Simulation summary

tetragonal CaLa4Al5 in P4/mmm, #123 / DFT-r2SCAN / G-modulus: 22.1 GPa / Young's modulus: 57.5 GPa / Poisson ratio: 0.30 / crystallographic density Dx: 4.45 g/cm3 / inverse volume compressibility: 48.0 GPa / universal anisotropy index A^U: 12
triclinic C7H7NO3 in P-1, #2 / r²SCAN+rVV10 / G-modulus: 5.4 GPa / Young's modulus: 14.3 GPa / Poisson ratio: 0.31 / crystallographic density Dx: 1.50 g/cm3 / inverse volume compressibility: 11.8 GPa / universal anisotropy index A^U: 5.9
monoclinic Y4CuO7 in C2/m, #12 / DFT-r2SCAN / G-modulus: 59.1 GPa / Young's modulus: 156 GPa / Poisson ratio: 0.32 / crystallographic density Dx: 5.71 g/cm3 / inverse volume compressibility: 132 GPa / universal anisotropy index A^U: 3.8
tetragonal Cd2OS in I-42d, #122 / DFT-r2SCAN / G-modulus: 16 GPa / Young's modulus: 46 GPa